| formula | symmetry | theory | result | experiment |
|---|---|---|---|---|
| InGaN2 | Cm | GGA-PBEsol | α_V/3 (300 K) 3.937 ppm/K; mode-averaged Grüneisen parameter at T = 300 K 0.786; heat capacity at 300 K under constant pressure 75.60 J/(mol K); entropy S at T = 298.15 K 79.84 J/(mol K) | - |
| tantalum pentafluoride (TaF5) | Pnma, no. 62 | r²SCAN+rVV10 | vibrational entropy at 50 K 25.2 J/(mol K); vibrational entropy at 100 K 61.2 J/(mol K); vibrational entropy at 200 K 121.2 J/(mol K); vibrational entropy at 298 K 166.2 J/(mol K); vibrational entropy at 600 K 258.0 J/(mol K); vibrational entropy at 1000 K 331.8 J/(mol K) | TaF5 (monoclinic, C2/m): standard entropy = 170 J/(mol K) |
| ordered CuAlSe1.5S0.5 | C2, no. 5 | r²SCAN | C_v(50 K) 28.0 J/(mol K); C_v(100 K) 55.6 J/(mol K); C_v(200 K) 81.6 J/(mol K); C_v(298 K) 90.4 J/(mol K); C_v(600 K) 97.2 J/(mol K); C_v(1000 K) 98.8 J/(mol K) | - |
| Zr2TiRh5 | Pbam, no. 55 | r²SCAN | E above hull 0.0 meV atom⁻¹; cohesive energy of the solid 6.29 eV atom⁻¹; DOS at the Fermi level 0.45 per eV per atom; γ_band 8.40 mJ/(mol K²); D_calc 9.87 g cm⁻³ | - |
| ScCo2BSi | Fmm2 | PBEsol+DMFT | electronic specific-heat coefficient γ 5.155 mJ/(mol K²) | - |
| Sc4ZnGa | P2_1/m, no. 11 | r²SCAN | E above hull 6 meV atom⁻¹; cohesive energy of the solid 3.82 eV atom⁻¹; DOS at the Fermi level 0.78 per eV per atom; γ_band 11.04 mJ/(mol K²); D_calc 4.26 g cm⁻³ | - |
| Hf3VPd12 | P4/mmm | r²SCAN | E above hull 0.0 meV atom⁻¹; cohesive energy of the solid 5.29 eV atom⁻¹; DOS at the Fermi level 0.18 per eV per atom; γ_band 6.7 mJ/(mol K²); D_calc 12.46 g cm⁻³; formation energy per atom including spin-orbit coupling -0.729 eV atom⁻¹ | - |
| Zr2Ni9In | P4/mmm, no. 123 | r²SCAN | E above hull 42 meV atom⁻¹; cohesive energy of the solid 4.94 eV atom⁻¹; DOS at the Fermi level 0.47 per eV per atom; γ_band 13.3 mJ/(mol K²); D_calc 8.97 g cm⁻³ | - |
| ordered Hf2Fe2IrRhAl0.5In1.5 | Fmm2, no. 42 | PBEsol+DMFT | electronic specific-heat coefficient γ 4.888 mJ/(mol K²) | - |
| Cs3TaO8 | I-42m, no. 121 | GGA-PBEsol | min. optical phonon freq. at Γ (imag. as negative) 34.00 1/cm; α_V/3 (300 K) 35.10 ppm/K; mode-averaged Grüneisen parameter at T = 300 K 1.714; heat capacity at 300 K under constant pressure 255.0 J/(mol K); entropy S at T = 298.15 K 367.1 J/(mol K) | - |
| Mg2CrN3 | Cmc2_1, no. 36 | r²SCAN | C_v(50 K) 8.4 J/(mol K); C_v(100 K) 32.4 J/(mol K); C_v(200 K) 78.0 J/(mol K); C_v(298 K) 105.6 J/(mol K); C_v(600 K) 135.6 J/(mol K); C_v(1000 K) 144.0 J/(mol K) | - |
| Rb2Hg2PdBr8 | C2/m, no. 12 | r²SCAN+rVV10 | vibrational entropy at 50 K 168 J/(mol K); vibrational entropy at 100 K 332 J/(mol K); vibrational entropy at 200 K 533 J/(mol K); vibrational entropy at 298 K 658 J/(mol K); vibrational entropy at 600 K 881 J/(mol K); vibrational entropy at 1000 K 1046 J/(mol K) | - |